DFT results

When Br1 O1 Tl1 (R$\bar{3}$m) is calculated with vdW-DF3-opt2, the total magnetic moment per atom is 0.00 μB per atom.

We ran DFT (PBE) on Ta1 Ti2 (I4/mmm) and found that its total magnetic moment per atom is 0.00 μB per atom.

When Fe4 Mo1 O8 (P6$_3$mc) is calculated with r2SCAN+U, the total magnetic moment per atom is 0.62 μB per atom.

We ran r2SCAN meta-GGA on Te1 Ti1 Zr2 (I$\bar{4}$) and found that its total magnetic moment per atom is 0.00 μB per atom.

When Na$_3$CrF$_6$ (sodium hexafluorochromate(III)) (Fm$\bar{3}$m) is calculated with r2SCAN+U (remark: the magnetic order is undecided), the total magnetic moment per atom is 0.30 μB per atom.

We ran DFT (PBEsol) on Co4 Fe3 Mn1 (Cm) (biaxially strained by +2.4% in the (001) plane) and found that its total magnetic moment per atom is 2.15 μB per atom.

When Ca2PtAu (Fm-3m) is calculated with r2SCAN meta-GGA, the total magnetic moment per atom is 0.00 μB per atom.

When S4 Se2 Ti1 Zr1 (Pm) is calculated with r2SCAN+rVV10, the total magnetic moment per atom is 0.00 μB per atom.

We ran r2SCAN+rVV10 on SbSiSe3 (R-3) and found that its total magnetic moment per atom is 0.00 μB per atom.

When Mn1 O3 Tc1 (R3c) is calculated with r2SCAN+U, the total magnetic moment per atom is 0.00 μB per atom.

We ran r2SCAN meta-GGA on Cs1 Eu1 F3 (Pm$\bar{3}$m) (remark: the magnetic order is undecided) and found that its total magnetic moment per atom is 1.40 μB per atom.

We ran r2SCAN+U on RbFeF$_4$ (rubidium tetrafluoroferrate(III)) (Pbcn) and found that its total magnetic moment per atom is 0.00 μB per atom.

When Ge1 Mn1 Ni1 (F$\bar{4}$3m) is calculated with DFT (PBEsol), the total magnetic moment per atom is 1.00 μB per atom.

We ran r2SCAN+rVV10 on As2 Pd1 Rb2 Zr1 (P4$_2$/nmc) and found that its total magnetic moment per atom is 0.00 μB per atom.

When WO$_3$ (tungsten(VI) oxide) (I4/mcm) is calculated with DFT (PBEsol), the total magnetic moment per atom is 0.00 μB per atom.

When Cr3Si-type Mo$_3$Sn is calculated with r2SCAN meta-GGA, the total magnetic moment per atom is 0.00 μB per atom.

When Co1 Fe5 P2 (C2) is calculated with r2SCAN meta-GGA, the total magnetic moment per atom is 1.61 μB per atom.

We ran r2SCANh on K2HfAs2O6 (R-3m) and found that its total magnetic moment per atom is 0.00 μB per atom.

We ran r2SCAN+rVV10 on Cd1 Cu1 K1 Te2 (I$\bar{4}$m2) and found that its total magnetic moment per atom is 0.00 μB per atom.

When Au2 Ca1 O4 (I4$_1$/a) is calculated with r2SCAN meta-GGA, the total magnetic moment per atom is 0.00 μB per atom.

We ran r2SCAN meta-GGA on Ni1 Te3 Th1 (Cmcm) and found that its total magnetic moment per atom is 0.00 μB per atom.

When H2Si2CO3 (C2) is calculated with HSE06 hybrid DFT, the total magnetic moment per atom is 0.00 μB per atom.

We ran r2SCAN+D4 on As3SeCl (P31m) and found that its total magnetic moment per atom is 0.00 μB per atom.

When Al1 Cu3 Mg5 (C222) is calculated with r2SCAN meta-GGA, the total magnetic moment per atom is 0.00 μB per atom.

We ran r2SCAN meta-GGA on Li1 Lu2 S4 (Fd$\bar{3}$m) and found that its total magnetic moment per atom is 0.00 μB per atom.

When Os3 Re1 Sc2 (P6$_3$/mmc) is calculated with DFT (PBEsol), the total magnetic moment per atom is 0.00 μB per atom.

When Cu1 O3 V1 (R3c) is calculated with r2SCAN meta-GGA, the total magnetic moment per atom is 0.00 μB per atom.

We ran DFT (PBE) on As1 Co1 O6 V1 (P4$_2$nm) and found that its total magnetic moment per atom is 0.00 μB per atom.

When As1 Li2 Na1 (Fm$\bar{3}$m) is calculated with r2SCANh, the total magnetic moment per atom is 0.00 μB per atom.

We ran DFT (PBE) on Ru1 Ta2 W5 (Fmmm) and found that its total magnetic moment per atom is 0.00 μB per atom.

When Sr2Os3B5 (C2) is calculated with r2SCAN meta-GGA, the total magnetic moment per atom is 0.00 μB per atom.

We ran DFT (PBEsol) on Cu2 Pd5 Pr1 (I4/mmm) (remark: 4f moments left out) and found that its total magnetic moment per atom is 0.00 μB per atom.